Computed values

crystal, symmetry, functional, result
Fe₃MnHf₂, No. 194, r²SCAN, closest Fe–Fe contact distance 2.46 Å; nearest-neighbour bond length d(Mn–Fe) 2.52 Å; nearest-neighbour bond length d(Hf–Mn) 2.91 Å
PuIn₂CsI₆, No. 1, r2SCAN+rVV10 shifted to the HSE06 gap, computed blueshift of the absorption onset from the bandgap 0.22 eV; photon energy at which the direct absorption coefficient reaches 10 μm⁻¹ 3.97 eV; direct absorption coefficient at 589 nm 1.4 per μm; ideal solar cell efficiency for a 0.5 μm thick absorber with direct absorption only 16.4 %
ZnMoN2, P63mc, HSE06 with spin–orbit coupling, largest principal hole effective mass 0.59 m_e; density of states effective mass of holes 0.55 m_e; Nv at 300 K 1e+19 cm⁻³
IrPdMnO₆, No. 163, HSE, computed single-spin-channel band gap 3.04 eV
La2Au4Zn3In, P-4m2, r²SCAN, heat of formation -0.63 eV/atom
Mg₂BaAs₂, No. 70, r2SCAN+rVV10, nearest-neighbour bond length d(Mg–As) 2.60 Å; nearest-neighbour bond length d(Ba–As) 3.28 Å
In₉Ni₂K, No. 191, r²SCAN, reflectance at 450 nm 68 %; reflectance at 550 nm 66 %; reflectance at 633 nm 69 %; reflectance at 650 nm 69 %
Ga₃Mn, No. 62, r²SCAN, ρλ product along the least favorable axis 33.9 ×10⁻¹⁶ Ω m²
Pt6Cu5Al, Cmmm, r²SCAN, interband ε2 averaged over 800–2500 nm 32
Sn₆Co₄Sc, No. 121, r²SCAN, magnitude of the Co quadrupole coupling constant 17.9 MHz; max. NQR freq. (Co) 3.83 MHz
SnPtTb, No. 189, r²SCAN, tin electric field gradient (Vzz) 8.07 ×10²¹ V/m²; EFG asymmetry (Sn) 0.53
CSbO₃, No. 166, rVV10, lowest ω_opt(Γ) (< 0 if imaginary) -115.8 cm⁻¹